DFT results

Mg14CoMnO16 (space group Pmmm) by r²SCAN+U -> average Bader volume of Mg 4.5 Å³, average Bader volume of Co 8.8 Å³, average Bader volume of Mn 8.9 Å³, average Bader volume of O 13.8 Å³